DFT results

Within r2SCAN+D3(BJ)-ATM, Nb3Te2Se4 in P1 is found to have a unit cell volume (9 atoms) of 218.0 Å³.